formula & space group & theory & result \\
\hline
Sr₅Tl₄I₂ & I4/mmm & r²SCAN+rVV10 & cell volume 756.6 Å³; number of atoms in the cell 22 \\
HfZrMo4N6 & P312 & PBEsol & cell volume 124.9 Å³; number of atoms in the cell 12 \\
Ge₄SSe₂Te & Pm & r²SCAN+rVV10+SOC & cell volume (16 atoms) 388.6 Å³ \\
In₂Ga₃ & R3̄m & r²SCAN & cell volume (hexagonal axes, 30 atoms) 644.7 Å³ \\
Sc₂CoSi₂ & C2/m & MACE-MPA-0 (machine-learned potential) & cell volume (Z = 4) 319.2 Å³; volume per atom 15.96 Å³ \\
NS₃F & Pc & PET-MAD-S 1.6+D3(BJ) (machine-learned potential) & cell volume (Z = 2) 202.8 Å³ \\
SrHg & Pm3̄m & PBEsol & cell volume 60.25 Å³; number of atoms in the cell 2 \\
Ba2AgIn3Al4 & P-4m2 & r²SCAN & cell volume (10 atoms) 258.0 Å³ \\
NbTa & P4/mmm & PBE & cell volume 37.04 Å³; number of formula units Z 1; volume per atom 18.52 Å³ \\
Sr2Au2PAs & P-6m2 & WC & cell volume (6 atoms) 141.3 Å³ \\
Cd3S2Se & P-3m1 & PBE & cell volume (6 atoms) 130.4 Å³; volume per atom 21.74 Å³ \\
Ba₃SrSb₂O₉ & P1̄ & r²SCAN & cell volume (30 atoms) 492.0 Å³ \\